Q: What does DD-RSH-CAM give for hafnium-site niobium in monoclinic Li2HfO3 (C2/c)?
A: The transition level ε(3-/2-) measured from the VBM is 7.66 eV and the transition level ε(3-/2-) measured down from the CBM is 0.01 eV.

Q: What does DD-RSH-CAM give for zinc-site lithium in monoclinic ZnRhF5 (C2/c) (remark: further charges may be stable)?
A: The transition level ε(-/0) measured from the VBM is 2.46 eV and the transition level ε(-/0) measured down from the CBM is 4.18 eV.

Q: What does HSE06 hybrid DFT give for a vacant arsenic site in orthorhombic NaCdAs (Pnma)?
A: The transition level ε(0/+) measured from the VBM is 0.23 eV and the transition level ε(0/+) measured down from the CBM is 0.00 eV.

Task: estimate the HSE06 hybrid DFT result for sulfur-site fluorine in orthorhombic KCuZrS3 (Cmcm) (Wyck. 8f, x/a = 0, y/b = 0.38, z/c = 0.55) (remark: further charges may be stable).
Answer: transition level ε(0/+) measured from the VBM 1.47 eV and transition level ε(0/+) measured down from the CBM 0.01 eV

Q: What does HSE06 hybrid DFT give for interstitial H in In2Ge2O7 (Fd-3m)?
A: The transition level ε(0/+) measured from the VBM is 3.09 eV and the transition level ε(0/+) measured down from the CBM is 0.00 eV.

Task: estimate the r²SCAN+rVV10 with HSE06 band edges result for tellurium-site fluorine in tetragonal Cd2TeSe (P-4m2).
Answer: transition level ε(-/+) measured from the VBM 1.11 eV and transition level ε(-/+) measured down from the CBM 0.24 eV

Q: What does PBE0 give for silicon-site magnesium adjacent to fluorine in an interstitial position in low quartz (SiO2) (remark: Mg_Si–F_i(-1) can rearrange into a lower defect; Mg_Si–F_i can rearrange into a lower defect)?
A: The transition level ε(2-/-) measured from the VBM is 3.74 eV.

Q: What does r2SCAN meta-GGA give for a vacant oxygen site in a-O-Zr (33.3 at.% Zr, balance O) (site-averaged) (remark: the same calculation in HSE06 failed its lab check; a learned potential made the glass)?
A: The transition level ε(+/2+) measured from the VBM is 3.38 eV, the transition level ε(2-/-) measured from the VBM is 3.97 eV and the transition level ε(-/+) measured from the VBM is 3.67 eV.